We ran r²SCAN+rVV10 shifted to the HSE06 gap on C₄H₁₂CaO₁₀ in P-1 and found that its refractive index n for 589 nm light polarised at 36° to the c axis is 1.50, its refractive index at 589 nm for light polarized at 51° to a is 1.59 and its principal refractive index at 589 nm approximately along b* is 1.62.
When BiAgRb₂Cl₆ in I4/m is calculated with r²SCAN shifted to the HSE06 gap with spin–orbit coupling, the index of refraction at 589 nm for light polarized perpendicular to the c-axis is 2.12 and the n (E ∥ c, λ = 589 nm) is 2.15.
We ran r²SCAN shifted to the HSE06 gap on W₂EuNaO₈ in I-4 and found that its index of refraction at 589 nm for light polarized perpendicular to the c-axis is 2.02 and its n (E ∥ c, λ = 589 nm) is 1.97.
We ran r²SCAN+rVV10 shifted to the HSE06 gap on Ca₂O₂Br₂ in C2/m and found that its refractive index n for 589 nm light polarised at 37° to the c axis is 1.74, its refractive index at 589 nm for light polarized at 41° to a is 1.77 and its index of refraction along b at a wavelength of 589 nm is 1.84.
We ran r²SCAN+rVV10 shifted to the HSE06 gap on OsRbCl₂F₆ in Pmmn and found that its refractive index along the a axis at 589 nm is 1.56, its index of refraction along b at a wavelength of 589 nm is 1.68 and its n (E ∥ c, λ = 589 nm) is 1.54.
When Mo₄Y₂BaO₁₆ in C2/c is calculated with r²SCAN shifted to the HSE06 gap, the index of refraction along b at a wavelength of 589 nm is 2.12, the refractive index at 589 nm for light polarized at 42° to a is 2.13 and the refractive index n for 589 nm light polarised at 44° to the c axis is 2.14.
When HgMgLiF₆ in C2/c is calculated with r²SCAN shifted to the HSE06 gap, the refractive index n for 589 nm light polarised at 19° to the c axis is 0.63, the index of refraction along b at a wavelength of 589 nm is 0.31 and the refractive index at 589 nm for light polarized at 21° to a is 1.59.
When KTmSnCl6 in P312 is calculated with r²SCAN+rVV10 shifted to the HSE06 gap, the index of refraction at 589 nm for light polarized perpendicular to the c-axis is 1.88 and the n (E ∥ c, λ = 589 nm) is 1.81.
When NbLiRbBr₆ in P-31c is calculated with r²SCAN+rVV10 shifted to the HSE06 gap, the index of refraction at 589 nm for light polarized perpendicular to the c-axis is 1.85 and the n (E ∥ c, λ = 589 nm) is 1.90.
When LaPbRbCl₆ in P-31c is calculated with r²SCAN+rVV10 shifted to the HSE06 gap, the index of refraction at 589 nm for light polarized perpendicular to the c-axis is 1.76 and the n (E ∥ c, λ = 589 nm) is 1.71.
We ran r²SCAN+rVV10 shifted to the HSE06 gap on CsAgUSe3 in Cmcm and found that its refractive index along the a axis at 589 nm is 2.78, its index of refraction along b at a wavelength of 589 nm is 2.33 and its n (E ∥ c, λ = 589 nm) is 2.72.
We ran r²SCAN+rVV10 shifted to the HSE06 gap on C₁₂H₉ClFNO₃ in P-1 and found that its refractive index at 589 nm for light polarized at 23° to a is 1.54, its refractive index for 589 nm light polarised at an angle of 49° to the b-axis is 2.01 and its refractive index n for 589 nm light polarised at 27° to the c axis is 2.17.